DFT results

| compound | symmetry | case | functional | result |
|---|---|---|---|---|
| ZnAg2MgY4 | R-3m, rhombohedral | - | r2SCAN | permittivity at 633 nm (ε1) -1.5; permittivity at 633 nm (ε2) 12 |
| Cs2CoPd3F12 | P-1 | - | r2SCAN+U | electron mass (at 9° from c) 2.7 m_e; electron mass (at 11° from the normal to the ac plane) 5.9 m_e; electron mass (at 25° from the normal to the bc plane) 25 m_e |
| TiPbSc2O6 | R3, rhombohedral | - | r2SCAN | lattice constant a 5.437 Å; lattice constant c 14.58 Å; density 5.885 g/cm³; mean distance to the nearest neighbour 2.039 Å |
| M-yttrium orthotantalate | - | neutral Y vacancy, under yttrium-rich conditions | r2SCAN | unrelaxed formation energy 17.13 eV; change of net moment 1 μB |